First-principles data

crystal  functional  remark  result
Fm-3m Au(111) on Fm-3m ScB12(111)  r2SCAN+rVV10  -  work of separation 2.82 J/m²; shortest distance across 2.17 Å; contact potential 0.0450 eV
CaF2-type NiSi2(110) on hexagonal GaN(11-20)  r2SCAN+rVV10  this method failed a lab check: work of separation  work of separation 1.52 J/m²
tetragonal CdZnTe2(100) [zincblende (110)] on hexagonal InGaO3(10-12)  r2SCAN+rVV10  -  work of separation 0.73 J/m²; shortest distance across 1.91 Å; interface dipole -0.76 eV
cubic BaTe(100) on cubic Rb2Te(110), coincidence cell 2  r2SCAN+rVV10  -  work of separation 0.322 J/m²; shortest distance across 3.51 Å; interface dipole 0.422 eV